{"formula": "β-gallium sesquioxide", "case": "interstitial tin diffusion, +2 charge state", "xc": "HSE06 hybrid DFT", "migration barrier along [0 1 0] [eV]": 1.08}
{"formula": "SiC", "case": "H migration by the interstitial mechanism, 4H, charge +1", "xc": "RPA+ on HSE06's orbitals", "remark": "this method missed its lab check", "migration energy within the (0 0 1) plane [eV]": 0.60}
{"formula": "hexagonal lanthanum sesquioxide", "sg": "P-3m1", "case": "oxygen vacancy hopping, ion charge: -2, path: the easiest", "xc": "r2SCAN on a learned potential's paths", "migration energy ΔE_m [eV]": 0.53}
{"formula": "rutile germanium(IV) oxide", "case": "interstitial fluorine diffusion, -1 charge state", "xc": "HSE06 hybrid DFT", "migration barrier along [0 0 1] [eV]": 0.07}
{"formula": "wurtzite aluminium nitride", "case": "interstitial silicon diffusion, +4 charge state", "xc": "r2SCAN meta-GGA", "remark": "r2SCAN's barrier changed by +0.40 eV from the smaller supercell to the larger, so it may not be converged in the cell's size", "migration barrier within the (0 0 1) plane [eV]": 2.81, "E_m (3D, upper bound) [eV]": 2.85}
{"formula": "bixbyite scandium sesquioxide", "case": "interstitial manganese diffusion, +3 charge state, unpaired electrons: 4", "xc": "HSE06 hybrid DFT", "three-dimensional migration energy [eV]": 0.93}
{"formula": "bixbyite yttrium sesquioxide", "case": "interstitial chlorine diffusion, -1 charge state", "xc": "RPA+ on HSE06's orbitals", "remark": "this method missed its lab check", "three-dimensional diffusion barrier [eV]": 2.03}
{"formula": "ordered zincblende Si0.5Ge0.5", "case": "interstitial zirconium diffusion, +1 charge state, unpaired electrons: 3", "xc": "HSE06 hybrid DFT", "remark": "If the spin changes on the way, to 1 unpaired electrons, the barrier in r2SCAN could be as low as 1.99 eV; If the spin changes on the way, to 1 unpaired electrons, the barrier in HSE06 could be as low as 2.05 eV", "three-dimensional migration energy [eV]": 2.47}